Calculated properties

| Crystal | Space group | Functional | Formation enthalpy [eV/atom] | measured |
|---|---|---|---|---|
| PtMo2WN | P4/mmm | DFT-r2SCAN | -0.23 | - |
| AsSe | P21/c | r2SCAN+rVV10 | -0.09 | AsSe (monoclinic, P21/c): formation enthalpy -0.2 eV/atom (298.15 K) |
| diiridium trisulfide (Ir2S3) | Pbcn | vdW-DF-cx | -0.44 | formation enthalpy -0.485 eV/atom |
| MoCrSr4O8 | C2/m | r2SCAN+U | -2.85 | - |
| CsZr2N3 | I4/mmm | DFT-r2SCAN | -1.40 | - |
| SnRhMg | F-43m | DFT-r2SCAN | -0.47 | - |
| CuNbSi | Pnma | DFT-r2SCAN | -0.50 | - |
| Ag14Sb12O37 | Imm2 | DFT-r2SCAN | -1.07 | - |
| samarium sesquitelluride (Sm2Te3) | Immm | r2SCAN+rVV10 | -1.67 | - |
| Ru3Ti5 | P4/mmm | MACE-MPA-0 (machine-learned potential) | -0.60 | - |
| ZnFe2TiC2 | P6_3/mmc | DFT-r2SCAN | -0.17 | - |
| Nb3PoBr7 | P3m1 | r2SCAN+rVV10 | -1.02 | - |
| MgIn15Sn4 | P4/mmm | DFT-r2SCAN | 0.04 | - |
| Ba6Te5S | C2/m | r2SCAN+rVV10 | -2.15 | - |
| AgCuIn | I4mm | PET-OMAD-S (machine-learned potential) | 0.03 | - |
| C6H10Br2Cl2CuN8 | P2_1/c | r2SCAN+rVV10 | -0.06 | - |
| SnSi23 | Pm-3n | DFT-r2SCAN | 0.15 | - |
| VTi3Li3O8 | C2/m | r2SCAN+U | -2.83 | - |
| Zn2CaTe3 | Cc | r2SCAN+rVV10 | -0.83 | - |
| melilite-type ZnBa2Ge2OS6 | - | DFT-r2SCAN | -1.47 | - |
| ordered Hf0.5Zr0.5Ta2Nb2 | P4/m | DFT-r2SCAN | 0.05 | - |
| AlLa2Ge | P2_1/m | DFT-r2SCAN | -0.75 | - |
| ZrBa2GeO6 | Fm-3m | DFT-PBEsol | -2.87 | - |
| LiZnBN2 | I-4m2 | r2SCAN+rVV10 | -0.77 | - |